At the HSE06 level, a Zn–Ga defect pair (Zn_{In}–Ga_{In}) in cubic In₂O₃ shows a binding energy of the complex for Ga_{In}⁰ + Zn_{In}⁰ → (Ga_{In}–Zn_{In})⁰ (> 0 is attractive) of 0.19 eV and a binding energy of the complex for Ga_{In}⁰ + Zn_{In}⁻ → (Ga_{In}–Zn_{In})⁻ (> 0 is attractive) of 0.00 eV. According to PBE0, a S–La defect pair (S_{O}–La_{Hf}) in m-HfO₂ (remark: La_Hf–S_O(+5) may not be converged; the host may rearrange around La_Hf–S_O(+5); the host may rearrange around S_O(+6); S_O(+6) may not be converged; a level of La_Hf–S_O may be missing) has a binding energy of the complex for La_{Hf}⁻ + S_{O}⁶⁺ → (La_{Hf}–S_{O})⁵⁺ (> 0 is attractive) of 1.75 eV. At the r2SCAN level, a Mg–Mg defect pair (Mg_{Ga}–Mg_{Ga}) in β-Ga₂O₃ (space group C2/m, No. 12) shows a binding energy of the complex for Mg_{Ga}⁰ + Mg_{Ga}⁰ → (Mg_{Ga}–Mg_{Ga})⁰ (> 0 is attractive) of -0.12 eV, a binding energy of the complex for Mg_{Ga}⁻ + Mg_{Ga}⁰ → (Mg_{Ga}–Mg_{Ga})⁻ (> 0 is attractive) of -0.07 eV and a binding energy of the complex for Mg_{Ga}⁻ + Mg_{Ga}⁻ → (Mg_{Ga}–Mg_{Ga})²⁻ (> 0 is attractive) of -0.46 eV. At the r2SCAN level, F on O's site next to Ga on Al's site in theta-Al2O3 (space group C2/m) shows a binding energy of the complex for F_{O}⁺ + Ga_{Al}⁰ → (F_{O}–Ga_{Al})⁺ (> 0 is attractive) of -0.02 eV and a binding energy of the complex for F_{O}⁻ + Ga_{Al}⁰ → (F_{O}–Ga_{Al})⁻ (> 0 is attractive) of 1.87 eV. At the r2SCAN level, Si on C's site next to interstitial F in 4H-SiC (space group P63mc) shows a binding energy of the complex for Si_{C}⁰ + Fᵢ⁺ → (Si_{C}–Fᵢ)⁺ (> 0 is attractive) of 1.55 eV and a binding energy of the complex for Si_{C}⁰ + Fᵢ⁻ → (Si_{C}–Fᵢ)⁻ (> 0 is attractive) of 0.26 eV. According to HSE06, an Y–Ti defect pair (Y_{Zr}–Ti_{Zr}) in monoclinic ZrO₂ (space group P2₁/c, No. 14) has a binding energy of the complex for E_F = E_v + E_g/2 (> 0 is attractive) of 0.19 eV, a binding energy of the complex for n-type limit, E_F = E_c (> 0 is attractive) of -0.21 eV and a binding energy of the complex for neutral defects (> 0 is attractive) of 0.43 eV.